According to GGA-PBEsol, S1 Se2 Zn3 [Cc] has a cell volume (Z = 4) of 509.2 Å³.
According to PET-OMat-S (machine-learned potential), Ba4Pb2Bi5 [P2/m] has a cell volume of 440.4 Å³ and a number of formula units Z of 1.
At the r2SCAN+rVV10 level, Ce1 Nd2 Rb2 Se6 [C2/m] shows a cell volume of 757.9 Å³ and a number of formula units Z of 2.
At the GGA-PBEsol level, As3 Br3 Ca2 Si2 [Cm] shows a cell volume of 536.3 Å³, a number of atoms in the cell of 20 and a volume per atom of 26.82 Å³.
According to r2SCAN+rVV10, B4 Ir1 Tc1 [Pmma] has a cell volume (12 atoms) of 108.6 Å³.
At the r²SCAN level, Ba1 Bi1 Na1 [F4̄3m] shows a cell volume (12 atoms) of 520.0 Å³.
At the GGA-PBEsol level, Al1 C2 Cr4 Ga1 [P6̄m2] shows a cell volume of 86.49 Å³, a number of formula units Z of 1 and a volume per atom of 10.81 Å³.
At the WC level, cubic Li₂S shows a cell volume (Z = 4) of 185.3 Å³.
At the vdW-DF2 level, S2 Se4 Sn1 Ta2 [P3m1] shows a cell volume (9 atoms) of 232.6 Å³.
According to SCAN, SrTaNO2 [P4mm] has a cell volume (Z = 1) of 67.76 Å³ and a volume per atom of 13.55 Å³.
At the HSE level, Cd4 S3 Se1 [Cm] shows a cell volume of 421.2 Å³ and a number of formula units Z of 2.
According to PET-OMat-S (machine-learned potential), hcp Os has a cell volume (2 atoms) of 28.72 Å³.